First-principles data

Crystal; Space group; System; Method; Remark; Result
orthorhombic SnSe; Pnma; Br_{Se}, in the growth that favours it most; r2SCAN+rVV10 with HSE06 band edges; further charges may be stable; "ΔE_f(q = +1) with the Fermi energy at the VBM -0.28 eV; ΔE_f(q = 0) with the Fermi energy at the VBM 0.76 eV"
cubic Rh2ZnSe4; Fd-3m; V_{Zn}, in the growth that favours it most; r2SCAN with HSE06 band edges; further charges may be stable; "ΔE_f(q = -1) with the Fermi energy at the VBM 1.45 eV; ΔE_f(q = -2) with the Fermi energy at the VBM 2.27 eV"
monoclinic GaZnAgTe3; Cm; V_{Te}, site 2a at 0.5 0 0.73, in the growth that favours it most; r2SCAN+rVV10 with HSE06 band edges; -; "ΔE_f(q = +2) with the Fermi energy at the VBM 2.21 eV; ΔE_f(q = +1) with the Fermi energy at the VBM 2.54 eV; ΔE_f(q = 0) with the Fermi energy at the VBM 1.77 eV; ΔE_f(q = -1) with the Fermi energy at the VBM 2.35 eV; ΔE_f(q = -2) with the Fermi energy at the VBM 3.10 eV"
olivine-type Mg2GeSe4; -; Se_{i}, in the growth that favours it most; r2SCAN with HSE06 band edges; further charges may be stable; "ΔE_f(q = +4) with the Fermi energy at the VBM 1.26 eV; ΔE_f(q = +3) with the Fermi energy at the VBM 0.78 eV; ΔE_f(q = +2) with the Fermi energy at the VBM 0.48 eV; ΔE_f(q = +1) with the Fermi energy at the VBM 0.96 eV; ΔE_f(q = 0) with the Fermi energy at the VBM 1.53 eV; ΔE_f(q = -1) with the Fermi energy at the VBM 3.91 eV"
hexagonal Nb2Sr4O9; P63/m; Sr_{i}, in the growth that favours it most; r2SCAN with HSE06 band edges; further charges may be stable; "ΔE_f(q = +2) with the Fermi energy at the VBM -5.76 eV; ΔE_f(q = +1) with the Fermi energy at the VBM -2.42 eV; ΔE_f(q = 0) with the Fermi energy at the VBM 1.57 eV"
tetragonal ordered ZnSn0.5Si0.5P2; I-4; V_{Sn}, in the growth that favours it most; r2SCAN with HSE06 band edges; further charges may be stable; ΔE_f(q = -4) with the Fermi energy at the VBM 9.41 eV
cubic TiSrO3; -; H_{i}, in the growth that favours it most; r2SCAN with HSE06 band edges; The perfect crystal gains by a distortion that a defect or a carrier set off in another calculation, so it is probably unstable at 0 K, and these numbers are for the undistorted form; "ΔE_f(q = +1) with the Fermi energy at the VBM -1.30 eV; ΔE_f(q = 0) with the Fermi energy at the VBM 2.04 eV"
InSbSe; Cm; Se vacancy, site 2a at 0.89 0 0.22, in the growth that favours it most; r2SCAN+rVV10 with HSE06 band edges; further charges may be stable; "ΔE_f(q = +2) with the Fermi energy at the VBM 1.57 eV; ΔE_f(q = +1) with the Fermi energy at the VBM 1.45 eV; ΔE_f(q = 0) with the Fermi energy at the VBM 1.36 eV; ΔE_f(q = -1) with the Fermi energy at the VBM 2.74 eV; ΔE_f(q = -2) with the Fermi energy at the VBM 4.57 eV"
cubic Bi4Cu3La3; I-43d; Cu_{i}, in the growth that favours it most; r2SCAN+rVV10 with HSE06 band edges; -; "ΔE_f(q = +1) with the Fermi energy at the VBM 1.12 eV; ΔE_f(q = 0) with the Fermi energy at the VBM 1.66 eV"
cubic CdO; Fm-3m; Nd_{Cd}, in the growth that favours it most; r2SCAN with HSE06 band edges; "further charges may be stable; Its formation energy is below zero at every Fermi level, so either the crystal takes up this defect in bulk, or a competing phase that would limit it isn't listed"; ΔE_f(q = +1) with the Fermi energy at the VBM -1.75 eV
trigonal Ca3SeS2; P-3m1; V_{Se}, in the growth that favours it most; r2SCAN with HSE06 band edges; further charges may be stable; "ΔE_f(q = +2) with the Fermi energy at the VBM -3.75 eV; ΔE_f(q = +1) with the Fermi energy at the VBM -2.23 eV; ΔE_f(q = 0) with the Fermi energy at the VBM 0.35 eV"
trigonal AlSiP; P3m1; S_{P}, site 1b at 1/3 2/3 0.09, in the growth that favours it most; r2SCAN with HSE06 band edges; -; "ΔE_f(q = +1) with the Fermi energy at the VBM -0.73 eV; ΔE_f(q = 0) with the Fermi energy at the VBM 0.88 eV"
tetragonal ordered Cd0.5Zn0.5Te; I-42d; N_{Te}, in the growth that favours it most; r2SCAN+rVV10 with HSE06 band edges; -; "ΔE_f(q = +1) with the Fermi energy at the VBM 3.77 eV; ΔE_f(q = 0) with the Fermi energy at the VBM 3.09 eV; ΔE_f(q = -1) with the Fermi energy at the VBM 3.15 eV"
orthorhombic Nb3KO8; Cmcm; Nd_{K}, in the growth that favours it most; r2SCAN with HSE06 band edges; further charges may be stable; ΔE_f(q = +2) with the Fermi energy at the VBM -6.50 eV
monoclinic Mo2Zn3O9; P21/m; N_{O}, site 2e at 0.34 0.25 0.74, in the growth that favours it most; r2SCAN with HSE06 band edges; -; "ΔE_f(q = +2) with the Fermi energy at the VBM 1.32 eV; ΔE_f(q = 0) with the Fermi energy at the VBM 3.51 eV; ΔE_f(q = -1) with the Fermi energy at the VBM 5.14 eV"
HgCd3Se4; Pmn21; Cd vacancy, site 4b at 0.25 0.67 0.0, in the growth that favours it most; r2SCAN+rVV10 with HSE06 band edges; -; ΔE_f(q = -2) with the Fermi energy at the VBM 2.86 eV
ν-SmBO3; -; O_{i}, in the growth that favours it most; r2SCAN with HSE06 band edges; further charges may be stable; "ΔE_f(q = 0) with the Fermi energy at the VBM 2.69 eV; ΔE_f(q = -1) with the Fermi energy at the VBM 4.70 eV; ΔE_f(q = -2) with the Fermi energy at the VBM 7.08 eV"
monoclinic Sr3B2S6; C2/c; Sr_{i}, in the growth that favours it most; r2SCAN with HSE06 band edges; further charges may be stable; "ΔE_f(q = +2) with the Fermi energy at the VBM 0.36 eV; ΔE_f(q = +1) with the Fermi energy at the VBM 2.40 eV; ΔE_f(q = 0) with the Fermi energy at the VBM 5.08 eV"
CsSbH2Cl8; P-1; interstitial Sb, in equilibrium with the phases into which the crystal would decompose; r2SCAN+rVV10 with HSE06 band edges; further charges may be stable; "ΔE_f(q = +3) with the Fermi energy at the VBM -2.32 eV; ΔE_f(q = +2) with the Fermi energy at the VBM -1.73 eV; ΔE_f(q = +1) with the Fermi energy at the VBM -0.46 eV; ΔE_f(q = 0) with the Fermi energy at the VBM 1.50 eV; ΔE_f(q = -1) with the Fermi energy at the VBM 4.10 eV"
strontianite (SrCO3); Pnma; N_{O}, site 4c at 0.1 0.25 0.59, in the growth that favours it most; r2SCAN with HSE06 band edges; further charges may be stable; "ΔE_f(q = 0) with the Fermi energy at the VBM 2.27 eV; ΔE_f(q = -1) with the Fermi energy at the VBM 5.37 eV"
orthorhombic ZnCd2Se3; Imm2; V_{Se}, site 2b at 0 0.5 0.72, in the growth that favours it most; r2SCAN+rVV10 with HSE06 band edges; -; "ΔE_f(q = +2) with the Fermi energy at the VBM -0.21 eV; ΔE_f(q = +1) with the Fermi energy at the VBM 1.22 eV; ΔE_f(q = 0) with the Fermi energy at the VBM 1.86 eV; ΔE_f(q = -1) with the Fermi energy at the VBM 3.91 eV; ΔE_f(q = -2) with the Fermi energy at the VBM 5.76 eV"
tetragonal GaZn2PN4; I-4; Zn_{Ga}, in equilibrium with the phases into which the crystal would decompose; r2SCAN with HSE06 band edges; further charges may be stable; ΔE_f(q = -1) with the Fermi energy at the VBM 2.86 eV
monoclinic Cd2Cu2Ba2S5; C2/m; V_{S}, site 2a at 0 0 0, in the growth that favours it most; r2SCAN with HSE06 band edges; further charges may be stable; "ΔE_f(q = +2) with the Fermi energy at the VBM 0.35 eV; ΔE_f(q = +1) with the Fermi energy at the VBM 1.55 eV; ΔE_f(q = 0) with the Fermi energy at the VBM 2.21 eV; ΔE_f(q = -1) with the Fermi energy at the VBM 4.35 eV; ΔE_f(q = -2) with the Fermi energy at the VBM 6.64 eV"
1T-HfSe2; P-3m1; interstitial Se, in the growth that favours it most; r2SCAN+rVV10 with HSE06 band edges; -; "ΔE_f(q = +2) with the Fermi energy at the VBM 1.87 eV; ΔE_f(q = +1) with the Fermi energy at the VBM 1.97 eV; ΔE_f(q = 0) with the Fermi energy at the VBM 1.84 eV"
zinc-blende InP; F-43m; interstitial Ti, in the growth that favours it most; r2SCAN+rVV10 with HSE06 band edges; further charges may be stable; "ΔE_f(q = +3) with the Fermi energy at the VBM 0.99 eV; ΔE_f(q = +2) with the Fermi energy at the VBM 1.50 eV; ΔE_f(q = +1) with the Fermi energy at the VBM 2.69 eV"
stephanite (Ag5SbS4); -; V_{S}, site 4a at 0 0.03 0.65, in the growth that favours it most; r2SCAN with HSE06 band edges; "further charges may be stable; From another starting structure this defect rearranged the whole cell, so a lower form exists, its energies are upper limits, and its levels may be wrong"; "ΔE_f(q = +2) with the Fermi energy at the VBM 0.24 eV; ΔE_f(q = 0) with the Fermi energy at the VBM 0.93 eV"
orthorhombic In2Ba2O5; -; Cl_{O}, site 8c at 0.14 0.05 0.47, in the growth that favours it most; r2SCAN with HSE06 band edges; -; ΔE_f(q = -1) with the Fermi energy at the VBM 4.18 eV
B1 LaP; -; Si_{P}, in the growth that favours it most; r2SCAN+rVV10 with HSE06 band edges; -; "ΔE_f(q = +3) with the Fermi energy at the VBM 2.03 eV; ΔE_f(q = +2) with the Fermi energy at the VBM 2.03 eV; ΔE_f(q = 0) with the Fermi energy at the VBM 1.06 eV; ΔE_f(q = -1) with the Fermi energy at the VBM 1.34 eV"
RbNdMo2O8; Pbcn; Mg on Nd's site, in the growth that favours it most; r2SCAN with HSE06 band edges; -; "ΔE_f(q = +1) with the Fermi energy at the VBM 1.69 eV; ΔE_f(q = 0) with the Fermi energy at the VBM 1.88 eV; ΔE_f(q = -1) with the Fermi energy at the VBM 3.45 eV"
Lu2Si2O7; C2/m; interstitial H, in the growth that favours it most; r2SCAN with HSE06 band edges; -; "ΔE_f(q = +1) with the Fermi energy at the VBM -2.01 eV; ΔE_f(q = 0) with the Fermi energy at the VBM 3.17 eV; ΔE_f(q = -1) with the Fermi energy at the VBM 6.41 eV"
PKU-5 (Al4B6O15); -; F on O's site, site 9b at 0.17 0.8 0.9, in the growth that favours it most; r2SCAN with HSE06 band edges; -; "ΔE_f(q = +1) with the Fermi energy at the VBM -2.20 eV; ΔE_f(q = 0) with the Fermi energy at the VBM 2.92 eV; ΔE_f(q = -1) with the Fermi energy at the VBM 7.58 eV"
monoclinic Be2MgS3; Cc; H_{i}, in the growth that favours it most; r2SCAN with HSE06 band edges; -; "ΔE_f(q = +1) with the Fermi energy at the VBM -0.08 eV; ΔE_f(q = 0) with the Fermi energy at the VBM 3.01 eV; ΔE_f(q = -1) with the Fermi energy at the VBM 4.47 eV"